Calculated properties

| compound | symmetry | system | expt. | method | remark | result |
|---|---|---|---|---|---|---|
| AuIn2Sn | I-4m2 | - | - | mBEEF | - | DOS within ~0.2 eV of EF 0.395 states/eV per atom; average band velocity magnitude at EF 12.68 10⁵ m/s |
| Mn6BGe2 | P-62m | +1.5% [11-20] uniaxial strain, lateral dimensions fixed | - | GGA-PBEsol | - | DOS within ~0.2 eV of EF 0.724 states/eV per atom; spin polarisation near the Fermi level 67.27 %; largest local magnetic moment (spin contribution) 2.442 μB; E_strain 2.019 meV atom⁻¹; uniaxial normal stress (compression negative) 4.472 GPa |
| KPtF6 (potassium hexafluoroplatinate(V)) | - | (11-20) film, approx. thickness 7 Å, Cl instead of the outermost F | - | GGA-PBEsol | doubtful: the average over energy may be far from the value at the Fermi level itself, and can even change the other way | DOS within ~0.2 eV of EF 0.700 states/eV per atom |
| Sn8PbSi | I-4 | - | - | HSE | - | DOS within ~0.2 eV of EF 0.013 states/eV per atom; polycrystalline shear modulus in the Voigt-Reuss-Hill approximation 27.96 GPa; polycrystalline Young's modulus (Hill) 69.49 GPa; c11 76.73 GPa; c12 26.43 GPa; c13 31.79 GPa |
| Ir4CoAl5 | P4/mmm | +2.4% (001) biaxial strain | - | LDA | - | DOS within ~0.2 eV of EF 0.297 states/eV per atom; largest local magnetic moment (spin contribution) 0.054 μB |
| Nb3MoAl2C2 | P3m1 | - | - | HSE12s | - | DOS within ~0.2 eV of EF 0.310 states/eV per atom; polycrystalline shear modulus in the Voigt-Reuss-Hill approximation 129.4 GPa; polycrystalline Young's modulus (Hill) 319.0 GPa; c11 352.3 GPa; c12 95.47 GPa; c13 144.0 GPa |
| RuCoNiAl3 | P4mm | +2% (001) biaxial strain, out-of-plane dimension fixed | - | HSE12 | - | DOS within ~0.2 eV of EF 0.174 states/eV per atom; E_strain 13.78 meV atom⁻¹; average of the two in-plane principal stresses (tension taken as positive) 8.734 GPa |
| HgZnPb2Bi4 | I-4 | using the HgZnSn2Bi4 cell parameters | - | HSE | - | DOS within ~0.2 eV of EF 0.126 states/eV per atom |
| UHg2 | P6/mmm | +2.4% biaxial strain in the (0001) plane | - | LDA | - | DOS within ~0.2 eV of EF 1.805 states/eV per atom; average band velocity magnitude at EF 1.807 10⁵ m/s; spin polarisation near the Fermi level 59.16 %; largest local magnetic moment (spin contribution) 2.522 μB |
| Ti2PdN | R3m | - | - | r²SCAN | - | DOS within ~0.2 eV of EF 0.778 states/eV per atom; average band velocity magnitude at EF 2.379 10⁵ m/s; ħω_p (directional average) 3.221 eV; basal-plane Drude plasma energy ħω_p 3.697 eV; c-axis Drude plasma frequency 1.947 eV; direction-averaged ρλ 13.65 10⁻¹⁶ Ω m² |
| TiAuZn2 | P4/mmm | - | - | GGA-PBEsol | - | DOS within ~0.2 eV of EF 0.925 states/eV per atom; average band velocity magnitude at EF 3.573 10⁵ m/s; polycrystalline shear modulus in the Voigt-Reuss-Hill approximation 41.69 GPa; polycrystalline Young's modulus (Hill) 113.1 GPa; c11 159.9 GPa; c12 131.9 GPa |
| rutile vanadium dioxide | - | +3% [001]/[100] shear strain | - | r²SCAN | - | DOS within ~0.2 eV of EF 0.458 states/eV per atom; spin polarisation near the Fermi level 100 %; largest local magnetic moment (spin contribution) 0.955 μB; E_strain 3.601 meV atom⁻¹; τ 3.903 GPa |
| Al5N2As2Sb | R3m | - | - | HSE | - | DOS within ~0.2 eV of EF 0.047 states/eV per atom |
| TiPtPdZn | I-4m2 | using the ScPtPdZn cell parameters | - | r2SCAN-L | - | DOS within ~0.2 eV of EF 0.636 states/eV per atom; average band velocity magnitude at EF 2.190 10⁵ m/s |
| CdHg2Mn2O5 | R3m | - | - | HSE | - | DOS within ~0.2 eV of EF 0.078 states/eV per atom; spin polarisation near the Fermi level 64.75 %; largest local magnetic moment (spin contribution) 4.166 μB |
| Sn (tin) | P63/mmc | (0001) facet, 15.1-Å-thick slab passivated with hydrogen | - | GGA-PBEsol | - | DOS within ~0.2 eV of EF 0.028 states/eV per atom |
| VCr2InB4 | Pmmm | - | - | AM05 | - | DOS within ~0.2 eV of EF 0.520 states/eV per atom |
| MnCo2Mg3 | P4/mmm | - | - | r²SCAN | - | DOS within ~0.2 eV of EF 0.384 states/eV per atom; spin polarisation near the Fermi level -15.28 %; polycrystalline shear modulus in the Voigt-Reuss-Hill approximation 39.07 GPa; polycrystalline Young's modulus (Hill) 97.92 GPa; c11 92.25 GPa; c12 69.92 GPa |
| RuCu3Al4 | P4/mmm | - | - | LDA | - | DOS within ~0.2 eV of EF 0.261 states/eV per atom |
| VMo | Imma | - | - | rev-vdW-DF2 | - | DOS within ~0.2 eV of EF 0.731 states/eV per atom; average band velocity magnitude at EF 5.021 10⁵ m/s |
| NiAgAl2 | Fm-3m | - | - | HSE12s | - | DOS within ~0.2 eV of EF 0.178 states/eV per atom; average band velocity magnitude at EF 14.01 10⁵ m/s; polycrystalline shear modulus in the Voigt-Reuss-Hill approximation 43.82 GPa; polycrystalline Young's modulus (Hill) 118.6 GPa; c11 161.4 GPa; c12 121.7 GPa |
| TaFe2P2 | P-3m1 | - | - | optPBE-vdW | - | DOS within ~0.2 eV of EF 1.021 states/eV per atom |
| Ca6Pd2Ge | P-62m | - | - | optB88-vdW | - | DOS within ~0.2 eV of EF 0.685 states/eV per atom |
| infinite-layer CaFeO2 | P4/mmm | at 4 GPa | - | GGA-PBEsol | doubtful | DOS within ~0.2 eV of EF 0.443 states/eV per atom; average band velocity magnitude at EF 3.866 10⁵ m/s |
| TiAu4 | I4/m | - | - | AM05 | doubtful: the average over energy may be far from the value at the Fermi level itself, and can even change the other way | DOS within ~0.2 eV of EF 0.717 states/eV per atom |
| Pt7In3 | C2/m | at 2.5 GPa | - | GGA-PBEsol | - | DOS within ~0.2 eV of EF 0.539 states/eV per atom |
| Fe2Co | I4/mmm | - | - | GGA-PBEsol | - | DOS within ~0.2 eV of EF 0.565 states/eV per atom; average band velocity magnitude at EF 4.400 10⁵ m/s; spin polarisation near the Fermi level -43.67 %; polycrystalline shear modulus in the Voigt-Reuss-Hill approximation 104.3 GPa; polycrystalline Young's modulus (Hill) 269.9 GPa; largest local magnetic moment (spin contribution) 2.618 μB |
| V2Rh3Pt | Cmmm | - | - | GGA-PBEsol | - | DOS within ~0.2 eV of EF 0.973 states/eV per atom |
| Tl2PBi | I-42d | +4.5% [001]/[110] shear strain | - | GGA-PBEsol | - | DOS within ~0.2 eV of EF 0.143 states/eV per atom; E_strain 4.110 meV atom⁻¹; τ 0.851 GPa |
| Sn3Se2Te4 | P-3m1 | on the lattice of Zr3Se2Te4 | - | rVV10 | - | DOS within ~0.2 eV of EF 0.533 states/eV per atom |
| YTi2Rh3 | P4/mmm | - | - | WC | doubtful | DOS within ~0.2 eV of EF 0.720 states/eV per atom |
| FeNi | Pm-3m | - | Fe0.5Ni0.5 (alloy, Fm-3m): ordered moment 2.6 μB (for Fe, neutron diffraction and magnetometry) | LDA | - | DOS within ~0.2 eV of EF 1.640 states/eV per atom; average band velocity magnitude at EF 2.515 10⁵ m/s; spin polarisation near the Fermi level -79.62 %; largest local magnetic moment (spin contribution) 2.664 μB |